Calculated properties

r²SCAN shifted to the HSE06 gap run on monoclinic Rb2KAgF5 (space group No. 12) finished: static index of refraction (electronic only) = 1.83, high-frequency dielectric constant ε∞ = 3.36, 589 nm refractive index = 2.28, long-wavelength birefringence = 0.850, Δn(589 nm) = 1.773, photon energy at which the direct absorption coefficient reaches 1 μm⁻¹ = 2.54 eV
r²SCAN shifted to the HSE06 gap run on CuPt-ordered Ga2AsP finished: static index of refraction (electronic only) = 3.11, high-frequency dielectric constant ε∞ = 9.66, 589 nm refractive index = 3.55, long-wavelength birefringence = 0.002, Δn(589 nm) = 0.024, photon energy at which the direct absorption coefficient reaches 1 μm⁻¹ = 2.09 eV
r²SCAN+rVV10 shifted to the HSE06 gap run on orthorhombic CeCmBr6 (space group No. 38) finished: static index of refraction (electronic only) = 1.91, high-frequency dielectric constant ε∞ = 3.66, 589 nm refractive index = 1.94, long-wavelength birefringence = 0.080, Δn(589 nm) = 0.085, Abbe value = 45
r²SCAN+rVV10 shifted to the HSE06 gap run on monoclinic NH4B11O16(OH)2 (space group No. 15) finished: static index of refraction (electronic only) = 1.52, high-frequency dielectric constant ε∞ = 2.30, 589 nm refractive index = 1.53, long-wavelength birefringence = 0.105, Δn(589 nm) = 0.108, Abbe value = 81
r²SCAN+rVV10 shifted to the HSE06 gap run on rhombohedral Ba8P3NCl4 (space group No. 166) finished: static index of refraction (electronic only) = 2.28, high-frequency dielectric constant ε∞ = 5.22, 589 nm refractive index = 2.64, long-wavelength birefringence = 0.043, Δn(589 nm) = 0.099, photon energy at which the direct absorption coefficient reaches 1 μm⁻¹ = 1.78 eV
r²SCAN+U shifted to the HSE06 gap run on BiFe(BO3)2 (space group R-3) finished: static index of refraction (electronic only) = 2.09, high-frequency dielectric constant ε∞ = 4.36, 589 nm refractive index = 2.17, long-wavelength birefringence = 0.072, Δn(589 nm) = 0.074, Abbe value = 16
r²SCAN shifted to the HSE06 gap run on trigonal CeB12H12 (space group No. 159) finished: static index of refraction (electronic only) = 2.32, high-frequency dielectric constant ε∞ = 5.40, 589 nm refractive index = 1.49, long-wavelength birefringence = 0.124, Δn(589 nm) = 0.145, photon energy at which the direct absorption coefficient reaches 1 μm⁻¹ = 1.11 eV
r²SCAN shifted to the HSE06 gap + spin-orbit coupling run on cubic LiSr2(CN2)I3 (space group No. 227) finished: static index of refraction (electronic only) = 1.99, high-frequency dielectric constant ε∞ = 3.97, 589 nm refractive index = 2.05, Abbe value = 27, photon energy at which the direct absorption coefficient reaches 1 μm⁻¹ = 5.24 eV, calculated E_onset − Eg = 0.22 eV
r²SCAN shifted to the HSE06 gap + spin-orbit coupling run on cubic TlPt3O4 (space group No. 225) finished: static index of refraction (electronic only) = 3.14, high-frequency dielectric constant ε∞ = 9.89, 589 nm refractive index = 3.79, photon energy at which the direct absorption coefficient reaches 1 μm⁻¹ = 1.73 eV, calculated E_onset − Eg = 0.20 eV, photon energy at which the direct absorption coefficient reaches 10 μm⁻¹ = 2.41 eV
r²SCAN+U shifted to the HSE06 gap run on orthorhombic RbAlVF6 (space group No. 74) finished: static index of refraction (electronic only) = 1.43, high-frequency dielectric constant ε∞ = 2.06, 589 nm refractive index = 1.44, long-wavelength birefringence = 0.012, Δn(589 nm) = 0.014, Abbe value = 88
r²SCAN+rVV10 shifted to the HSE06 gap run on monoclinic C4H12O3P2 (space group No. 15) finished: static index of refraction (electronic only) = 1.58, high-frequency dielectric constant ε∞ = 2.49, 589 nm refractive index = 1.59, long-wavelength birefringence = 0.016, Δn(589 nm) = 0.017, Abbe value = 68
r²SCAN+U+rVV10 shifted to the HSE06 gap run on monoclinic KTlMn2Cl6 (space group No. 15) finished: static index of refraction (electronic only) = 1.74, high-frequency dielectric constant ε∞ = 3.02, 589 nm refractive index = 1.77, long-wavelength birefringence = 0.031, Δn(589 nm) = 0.033, Abbe value = 32
r²SCAN+rVV10 shifted to the HSE06 gap run on Fr2NaYbCl6 (space group Fm-3m) finished: static index of refraction (electronic only) = 1.65, high-frequency dielectric constant ε∞ = 2.71, 589 nm refractive index = 1.67, Abbe value = 42, photon energy at which the direct absorption coefficient reaches 1 μm⁻¹ = 3.73 eV, calculated E_onset − Eg = 0.06 eV
r²SCAN+U shifted to the HSE06 gap run on orthorhombic Co2O3 (space group No. 61) finished: static index of refraction (electronic only) = 2.69, high-frequency dielectric constant ε∞ = 7.22, 589 nm refractive index = 2.86, long-wavelength birefringence = 0.049, Δn(589 nm) = 0.065, Abbe value = 13
r²SCAN+rVV10 shifted to the HSE06 gap run on KLi2AcCl6 (space group R3) finished: static index of refraction (electronic only) = 1.76, high-frequency dielectric constant ε∞ = 3.09, 589 nm refractive index = 1.78, long-wavelength birefringence = 0.015, Δn(589 nm) = 0.015, Abbe value = 44
r²SCAN+rVV10 shifted to the HSE06 gap run on monoclinic K2Ga2Se3 (space group No. 12) finished: static index of refraction (electronic only) = 2.34, high-frequency dielectric constant ε∞ = 5.48, 589 nm refractive index = 2.57, long-wavelength birefringence = 0.047, Δn(589 nm) = 0.130, photon energy at which the direct absorption coefficient reaches 1 μm⁻¹ = 2.22 eV
r²SCAN shifted to the HSE06 gap run on tetragonal Li2CaH4 (space group No. 141) finished: static index of refraction (electronic only) = 1.87, high-frequency dielectric constant ε∞ = 3.48, 589 nm refractive index = 1.94, long-wavelength birefringence = 0.045, Δn(589 nm) = 0.071, Abbe value = 16
r²SCAN+U shifted to the HSE06 gap run on cubic Ca3Ge3Mo2O12 (space group No. 230) finished: static index of refraction (electronic only) = 1.95, high-frequency dielectric constant ε∞ = 3.79, 589 nm refractive index = 1.99, photon energy at which the direct absorption coefficient reaches 1 μm⁻¹ = 3.52 eV, calculated E_onset − Eg = 0.82 eV, photon energy at which the direct absorption coefficient reaches 10 μm⁻¹ = 5.28 eV
r²SCAN+U+rVV10 shifted to the HSE06 gap run on rhombohedral MgNiF6 (space group No. 166) finished: static index of refraction (electronic only) = 1.65, high-frequency dielectric constant ε∞ = 2.72, 589 nm refractive index = 1.70, long-wavelength birefringence = 0.124, Δn(589 nm) = 0.141, Abbe value = 17
r²SCAN+U shifted to the HSE06 gap run on orthorhombic BiCrO4 (space group No. 65) finished: static index of refraction (electronic only) = 2.40, high-frequency dielectric constant ε∞ = 5.78, 589 nm refractive index = 2.62, long-wavelength birefringence = 0.185, Δn(589 nm) = 0.213, photon energy at which the direct absorption coefficient reaches 1 μm⁻¹ = 2.47 eV
r²SCAN shifted to the HSE06 gap run on Cs2Rb3TlF6 (space group C2/m) finished: static index of refraction (electronic only) = 1.57, high-frequency dielectric constant ε∞ = 2.46, 589 nm refractive index = 1.59, long-wavelength birefringence = 0.007, Δn(589 nm) = 0.008, Abbe value = 46
r²SCAN shifted to the HSE06 gap run on MgPH (space group C2) finished: static index of refraction (electronic only) = 2.34, high-frequency dielectric constant ε∞ = 5.49, 589 nm refractive index = 2.51, long-wavelength birefringence = 0.064, Δn(589 nm) = 0.073, Abbe value = 11
r²SCAN+rVV10 shifted to the HSE06 gap run on monoclinic HgAuSe (space group No. 12) finished: static index of refraction (electronic only) = 3.41, high-frequency dielectric constant ε∞ = 11.6, 589 nm refractive index = 4.21, long-wavelength birefringence = 0.860, Δn(589 nm) = 1.999, photon energy at which the direct absorption coefficient reaches 1 μm⁻¹ = 0.89 eV
r²SCAN+rVV10 shifted to the HSE06 gap run on rhombohedral PuCl6 (space group No. 148) finished: static index of refraction (electronic only) = 2.26, high-frequency dielectric constant ε∞ = 5.12, 589 nm refractive index = 2.94, long-wavelength birefringence = 0.013, Δn(589 nm) = 0.059, photon energy at which the direct absorption coefficient reaches 1 μm⁻¹ = 1.79 eV